Computed values

Task: estimate the SevenNet-0+D3(BJ) (machine-learned potential) result for ordered Bi2Se1.5Te1.5 (Pm, #6).
Answer: volume of the unit cell 590.0 Å³ and number of atoms in the cell 20

Task: estimate the DFT (r2SCAN) result for CoAg3Zn4 intermetallic (P4/mmm, #123).
Answer: volume of the unit cell 117.2 Å³, number of atoms in the cell 8 and volume per atom 14.65 Å³

Task: estimate the vdW-DF2 result for the rubidium cesium magnesium bromide RbCsMgBr4 (I4mm, #107).
Answer: unit cell volume 525.4 Å³ and number of formula units Z 2

Task: estimate the DFT (r2SCAN) result for the scandium aluminum chromium nitride Sc3AlCrN5 (Cm, #8).
Answer: volume of the unit cell 1701 Å³, number of formula units Z 16 and volume per atom 10.63 Å³

Task: estimate the DFT-PBEsol result for KSePTe (Cc, #9).
Answer: unit cell volume 571.7 Å³ and number of formula units Z 4

Task: estimate the hybrid DFT (HSE06) result for ordered Si0.5Ge0.5 (C2, #5).
Answer: cell volume V 426.7 Å³, number of atoms in the cell 20 and volume per atom 21.34 Å³

Q: What does DFT-PBEsol give for the zinc iron sulfide ZnFe2S4 (Fd-3m, #227)?
A: The unit cell volume (56 atoms) is 860.6 Å³.

Q: What does r²SCAN+D3(BJ) give for MgCdSnS3 (P3m1)?
A: The volume of the unit cell is 123.3 Å³ and the number of atoms in the cell is 6.

Q: What does DFT-PBE give for TaNb2N3 (Amm2)?
A: The unit cell volume (24 atoms) is 257.3 Å³.

Q: What does MACE-MPA-0 (machine-learned potential) give for the magnesium cadmium oxide MgCd2O3 (Immm, #71)?
A: The unit cell volume (Z = 2) is 148.1 Å³ and the volume per atom is 12.35 Å³.

Q: What does PET-OMat-S (machine-learned potential) give for RuCoNiSi6 (Imm2)?
A: The unit cell volume (Z = 2) is 248.8 Å³.

Q: What does r²SCAN+rVV10 give for barium diselenide (C2/m, #12)?
A: The volume of the conventional unit cell (6 atoms) is 190.2 Å³.

Task: estimate the DFT (r2SCAN) result for Ho5Tl3 intermetallic (Cmmm, #65).
Answer: cell volume (Z = 2) 448.6 Å³

Q: What does DFT-PBE give for Rh (Fm-3m)?
A: The unit cell volume (4 atoms) is 56.82 Å³.

Q: What does DFT-PBEsol give for Hf3ZrFe4Cu2 intermetallic (P1, #1)?
A: The unit-cell volume is 148.0 Å³ and the number of formula units Z is 1.

Task: estimate the DFT (r2SCAN) result for pyrochlore samarium dititanate.
Answer: unit cell volume (88 atoms) 1071 Å³ and volume per atom 12.17 Å³

Q: What does DFT (r2SCAN) give for the palladium copper tin antimonide PdCuSnSb (P3m1, #156)?
A: The unit cell volume (4 atoms) is 78.48 Å³.

Q: What does r²SCAN+rVV10 give for the indium aluminum arsenide InAl2As3 (Cc, #9)?
A: The cell volume is 583.7 Å³ and the number of formula units Z is 4.

Q: What does DFT (LDA) give for CsPbCO3H (P-6m2, #187)?
A: The cell volume V is 116.4 Å³, the number of atoms in the cell is 7 and the volume per atom is 16.63 Å³.

Q: What does DFT (LDA) give for cubic boron nitride?
A: The unit cell volume is 46.04 Å³ and the number of formula units Z is 4.

Task: estimate the DFT (r2SCAN) result for the cesium copper antimonide Cs2CuSb (C2/m, #12).
Answer: volume of the conventional unit cell (32 atoms) 1348 Å³

Task: estimate the DFT (r2SCAN) result for La3Pd5Al6 intermetallic (Pmmn, #59).
Answer: volume of the unit cell 548.8 Å³ and number of atoms in the cell 28

Q: What does DFT (r2SCAN) give for the sodium lithium zinc selenide NaLiZnSe2 (P3m1, #156)?
A: The unit-cell volume is 104.3 Å³, the number of atoms in the cell is 5 and the volume per atom is 20.85 Å³.

Task: estimate the SevenNet-l3i5 (machine-learned potential) result for Sc4N2O3 (C2/m).
Answer: unit cell volume 227.4 Å³, number of formula units Z 2 and volume per atom 12.63 Å³

Task: estimate the DFT (r2SCAN) result for Sc3Fe7B2 (P63/mmc).
Answer: unit cell volume (24 atoms) 305.3 Å³

Task: estimate the DFT (LDA) result for ZrPt3S8 (P-3m1) (remark: doubtful: it relaxed to a cell whose proportions differ from the given one's by over 8%).
Answer: unit cell volume 214.9 Å³ and number of formula units Z 1

Task: estimate the DFT-PBEsol result for WMoCGe (P3m1).
Answer: cell volume 51.01 Å³ and number of atoms in the cell 4

Task: estimate the rev-vdW-DF2 result for GaB3N2As2 (R3m, #160).
Answer: volume of the conventional unit cell (hexagonal axes) 274.8 Å³ and number of atoms in the cell 24

Q: What does DFT (r2SCAN) give for ScPtAl intermetallic (Pnma, #62)?
A: The volume of the conventional unit cell (Z = 4) is 209.3 Å³ and the volume per atom is 17.44 Å³.

Q: What does DFT (r2SCAN) give for polydymite (trinickel tetrasulfide)?
A: The unit cell volume (56 atoms) is 835.5 Å³ and the volume per atom is 14.92 Å³.

Task: estimate the DFT (r2SCAN) result for Pd5Ag2Sn intermetallic (I4/mmm, #139).
Answer: volume of the unit cell 256.3 Å³ and number of formula units Z 2

Task: estimate the PET-OMat-S (machine-learned potential) result for chalcopyrite magnesium silicon arsenide (I-42d, #122).
Answer: unit cell volume (16 atoms) 385.8 Å³